Simulation summary

Calculations on La2RhGa (P21/m, no. 11) with PET-OMAD-S (machine-learned potential) yield a cell volume V (Z = 2) of 200.4 Å³ and a volume per atom of 25.05 Å³.
With r2SCAN+D3(BJ), we obtain for Zn2Al2S2Se3 (P-3m1) a unit cell volume (9 atoms) of 188.4 Å³ and a volume per atom of 20.94 Å³.